formula	symmetry	functional	result
Al$_{4}$Cl$_{16}$Cs$_{3}$Rb	Pmn2$_{1}$, #31	DFT (r2SCAN)	magnetic moment 0.00 μB/formula unit
Mg$_{2}$P$_{3}$SbSn$_{2}$	C2, #5	r2SCAN+rVV10	net moment per formula unit 0.00 μB